Computed values

r2SCAN+rVV10 with HSE06 band edges run on trigonal Nb3TeI7 (No. 156), I-site O, Wyckoff position 3d (0.83, 0.17, 0.74), chemical potentials set by the host's decomposition products finished: ΔHf (EF = E_VBM + Eg/2) = 1.34 eV
HSE06 + spin-orbit coupling run on orthorhombic BaCaTaN3 (No. 63), electrons in the conduction band finished: thermopower at 900 K for a doping level of 1e+18 cm⁻³ = -630 μV K⁻¹, thermopower at 900 K for a doping level of 1e+19 cm⁻³ = -433 μV K⁻¹, thermopower at 900 K for a doping level of 1e+20 cm⁻³ = -245 μV K⁻¹, thermopower at 900 K for a doping level of 1e+21 cm⁻³ = -115 μV K⁻¹